Simulation summary

We ran MACE-MPA-0 (machine-learned potential) on tetragonal FeIr6Pd (space group #123) and found that its unit cell volume is 114.5 Å³ and its number of formula units Z is 1.
We ran rev-vdW-DF2 on orthorhombic Sn(SCN)F (space group #62) and found that its volume of the unit cell (20 atoms) is 393.8 Å³.
When Pt2Mo-type MoNi2 (space group #71) is calculated with HISS, the cell volume is 70.32 Å³ and the number of atoms in the cell is 6.
When monoclinic Mg2CdZnS4 (space group #8) is calculated with PBEsol+D3(BJ), the unit-cell volume is 351.2 Å³, the number of formula units Z is 2 and the volume per atom is 21.95 Å³.
When tetragonal SrIrPdIn2 (space group #129) is calculated with r2SCAN meta-GGA, the conventional cell volume (10 atoms) is 229.3 Å³.
When β-lead(II) oxide (space group #57) is calculated with rev-vdW-DF2, the unit-cell volume is 157.2 Å³, the number of formula units Z is 4 and the volume per atom is 19.65 Å³.
We ran r2SCAN0 on rock salt rubidium iodide and found that its unit cell volume is 402.8 Å³ and its number of formula units Z is 4.
We ran PET-MAD-S 1.6 (machine-learned potential) on triclinic AgAu7Sn8Sb8 (space group #1) and found that its unit-cell volume (Z = 1) is 610.8 Å³.
We ran HSE06 hybrid DFT on Ni2In3 (space group P-3m1) and found that its volume of the unit cell is 88.02 Å³ and its number of formula units Z is 1.
When rhombohedral Zr12AlGaO2 (space group #148) is calculated with r2SCAN meta-GGA, the unit cell volume (hexagonal axes) is 947.9 Å³ and the number of atoms in the cell is 48.
We ran PET-MAD-S 1.6 (machine-learned potential) on triclinic K3ZnF6 (space group #2) and found that its unit cell volume (10 atoms) is 161.6 Å³.
When triclinic GdIn16VAs6Se36 (space group #1) is calculated with r2SCAN+rVV10, the unit cell volume is 1629 Å³, the number of formula units Z is 1 and the volume per atom is 27.15 Å³.
We ran DFT (PBEsol) on rhombohedral Mg2RuIn3 (space group #166) and found that its volume of the conventional unit cell (hexagonal axes, Z = 3) is 372.8 Å³.
When triclinic In3Al2As4Sb (space group #1) is calculated with DFT (PBEsol), the volume of the conventional unit cell is 271.6 Å³, the number of formula units Z is 1 and the volume per atom is 27.16 Å³.
When orthorhombic Sr4CoWO8 (space group #65) is calculated with PBE+U, the volume of the unit cell is 408.0 Å³, the number of formula units Z is 2 and the volume per atom is 14.57 Å³.
We ran PET-OMAD-S (machine-learned potential) on tetragonal silicon diselenide (SiSe2) (space group #122) and found that its conventional cell volume (Z = 4) is 304.4 Å³.
We ran DFT (PBE) on tarbuttite (zinc hydroxyphosphate) and found that its cell volume V is 204.5 Å³ and its number of formula units Z is 2.
When tetragonal Rb2AsF5 (space group #107) is calculated with PET-MAD-S 1.6 (machine-learned potential), the unit-cell volume (Z = 2) is 306.3 Å³.
When tetragonal NiPd4Pt2 (space group #139) is calculated with r2SCAN meta-GGA, the unit cell volume is 202.7 Å³ and the number of formula units Z is 2.
When orthorhombic AsSbO4 (space group #52) is calculated with r2SCAN meta-GGA, the unit cell volume (24 atoms) is 303.7 Å³.
When hexagonal MoReS2Se2 (space group #187) is calculated with PBE+D3(BJ), the unit-cell volume is 108.0 Å³ and the number of formula units Z is 1.
When ferroelectric LiNbO3 (space group R3c) is calculated with SevenNet-0+D3(BJ) (machine-learned potential), the conventional cell volume (hexagonal axes, Z = 6) is 322.8 Å³.
We ran SevenNet-0 (machine-learned potential) on tetragonal CsAu2PO4 (space group #121) and found that its volume of the unit cell is 267.7 Å³ and its number of atoms in the cell is 16.
When trigonal In2Sn25S51 (space group #143) is calculated with HSE06+D3, the volume of the conventional unit cell is 1694 Å³ and the number of formula units Z is 1.
We ran r2SCAN meta-GGA on BaRh2In2 (space group Fddd) and found that its conventional cell volume is 992.4 Å³, its number of formula units Z is 8 and its volume per atom is 24.81 Å³.
When NaBP2O7 (space group P2/c) is calculated with r2SCAN+rVV10, the unit-cell volume is 296.6 Å³ and the number of atoms in the cell is 22.
We ran HSE06 hybrid DFT on rhombohedral Na2YInI6 (space group #146) and found that its volume of the conventional unit cell (hexagonal axes) is 1264 Å³, its number of formula units Z is 3 and its volume per atom is 42.14 Å³.
We ran SOGGA on cubic niobium monoxide (NbO) (space group #221) and found that its cell volume V (6 atoms) is 73.01 Å³.
When ScAl2BiO6 (space group R3) is calculated with MACE-MPA-0 (machine-learned potential), the conventional cell volume (hexagonal axes) is 324.1 Å³, the number of atoms in the cell is 30 and the volume per atom is 10.80 Å³.
When rhombohedral Sc2RuCo3 (space group #166) is calculated with MACE-MPA-0 (machine-learned potential), the unit cell volume (hexagonal axes, 18 atoms) is 259.3 Å³.
When rhombohedral Zr2SbAs (space group #160) is calculated with r2SCAN meta-GGA, the unit cell volume (hexagonal axes, 12 atoms) is 268.8 Å³.
We ran r2SCAN+rVV10 on rhombohedral Zr2CBi2 (space group #166) and found that its volume of the conventional unit cell (hexagonal axes) is 339.4 Å³, its number of atoms in the cell is 15 and its volume per atom is 22.63 Å³.